{"compound": "CaYSc2S4", "space_group": "P2/m", "method": "r2SCAN meta-GGA", "CIE L*": 73, "redness (a*)": 7, "yellowness (b*)": 64, "CIELAB chroma C*": 65}